r²SCAN with spin–orbit coupling predicts that p-type conduction in BaNbO3 [P6_3/mmc] (remark: The undoped crystal's own electrons and holes change the coefficient by 10 μV/K or more up to 10¹⁹ per cm³ at 300 K, up to 10²⁰ at 600 K and up to 10²⁰ at 900 K, and the second set's often at heavier doping and lower temperature too. Those values hang on the gap, and on giving electrons and holes the same relaxation time. r2SCAN usually makes a gap too narrow. HSE06 gives these bands a gap of 0.84 eV) has a S (900 K, doping 1e+20 cm⁻³) of 90 uV/K and a S (900 K, doping 1e+21 cm⁻³) of 110 uV/K.